AlTa3O9 (Pmc21), (102) surface / DFT-r2SCAN (remark: perhaps lowered by a distortion) / surface energy: 0.90 J m-2
LaY0.75In0.25O3 (Pnma), randomly mixed alloy / DFT-r2SCAN / cell volume per atom: 15.0 Å3/atom
barium orthovanadate (Ba3V2O8) (R-3m), F_O, site 6c at 0 0 0.33 / r2SCAN with HSE06 band edges (remark: further charges may be stable) / free-to-bound emission linewidth at 300 K (hole capture in charge state 0): 0.75 eV
benitoite-type BaTiGe3O9 / DFT-r2SCAN / refractive index n_⊥ for polarisation normal to c: 1.825 / refractive index for light polarized along the c axis: 1.897 [lab value: BaTiGe3O9 (hexagonal, benitoite-like superstructure): refractive index 1.838 (single crystal, at 589 nm, in the basal plane, 298 K, quenched), refractive index 1.886 (single crystal, at 589 nm, along c, 298 K, quenched)]
In4GeTe5 (I4/m) / r2SCAN+rVV10 / mean imaginary relative permittivity ε″ due to interband transitions in the 800–2500 nm range: 24.9 / mean absorption cross section per unit volume of a small sphere in water at wavelengths from 700 to 1350 nm: 9.2 μm² per μm³ / mean absorption cross section per unit volume of a small sphere in water at wavelengths from 400 to 700 nm: 11.3 μm² per μm³
Ba2OHI (C2/m), (100) surface, 6.1 Å film / HISS / theoretical E_gap: 4.40 eV
molybdenum iridium boride (Mo2IrB2) (Pnnm) / DFT-r2SCAN / R at λ = 450 nm: 54 % / R at λ = 550 nm: 62 % / R at λ = 633 nm: 66 % / R at λ = 650 nm: 66 %
wurtzite CdSe (P63mc) / r2SCAN+rVV10 and r2SCAN (remark: signs depend on the cell's orientation) / piezoelectric coefficient e15: -0.15 C m⁻² / piezoelectric coefficient e31: -0.19 C m⁻² / piezoelectric coefficient e33: 0.32 C m⁻² [lab value: piezoelectric coefficient e15 -0.14 C/m² (hexagonal, class 6mm), piezoelectric coefficient e31 -0.16 C/m² (298 K), piezoelectric coefficient e33 0.347 C/m² (wurtzite)]
Sr2CoSbO6 (C2/m) / r2SCAN+U / formation energy per atom: -2.29 eV/atom
TaNbW2 intermetallic (P4/mmm) / DFT-r2SCAN / formation energy per atom: -0.07 eV/atom
C17H14S (P-1) / r2SCAN+rVV10 / number of 2p electrons per carbon atom in filled states: 3.1 / number of 1s electrons per hydrogen atom in filled states: 0.7 / centroid of the occupied H 1s PDOS (E_VBM = 0): -5.80 eV / number of 3p electrons per sulfur atom in filled states: 3.9 / centroid of the occupied S 3p PDOS (E_VBM = 0): -3.76 eV
rhombohedral lanthanum oxide fluoride (R-3m), F 1s core-level photoemission / DFT-HSE06 / E_B referred to the valence-band maximum (VBM): 681.31 eV
InAl3AsSb3 (Cm) / BLYP / theoretical E_g^dir: 0.507 eV
InSeF (C2/m) / r2SCAN+rVV10 / hole DOS effective mass: 1.7 m0 / effective valence band density of states (300 K): 5.4e+19 cm^-3 / energy offset between the first and second valence bands: 0.50 eV
MgZnPt3Si (R3m) / r2SCAN+D3(BJ) / cell volume per atom: 15.5 Å3/atom
barium yttrium gallium telluride (Ba2YGaTe5) (Cmc2_1), V_Ba, site 4a at 0 0.13 0.36 / DD-RSH-CAM (remark: further charges may be stable) / transition level (+2/0) above E_v: 0.44 eV / transition level (+2/0) below E_c: 0.91 eV / transition level (0/−2) above E_v: 0.67 eV / transition level (0/−2) below E_c: 0.68 eV